DFT-PBEsol gives MnWB4 (P21/m) a conventional cell volume (Z = 2) of 100.8 Å³.
DFT-r2SCAN gives UPt (Cmcm) a volume of the conventional unit cell of 183.2 Å³ and a number of formula units Z of 4.
DFT-PBEsol gives Sr5Sn2Bi (I4/mcm) a volume of the unit cell of 1163 Å³ and a number of atoms in the cell of 32.
DFT-r2SCAN gives MnInAl2 (P4/nmm) a unit-cell volume of 1394 Å³ and a number of atoms in the cell of 80.
DFT-r2SCAN gives spinel HgIn2S4 a unit cell volume (56 atoms) of 1310 Å³.
r2SCAN+rVV10 gives Cr3N2 (I4/mmm) a volume of the conventional unit cell (10 atoms) of 98.60 Å³.
MACE-MPA-0 (a learned potential that was trained on PBE), at its own relaxed structure and not DFT's predicts that YNiAl2 (Cmcm) has a volume of the unit cell of 285.4 Å³ and a number of formula units Z of 4.
MACE-MPA-0 (machine-learned potential) gives B2 CoHf (Pm-3m) (remark: not the ground state) a volume of the unit cell of 31.20 Å³, a number of atoms in the cell of 2 and a volume per atom of 15.60 Å³.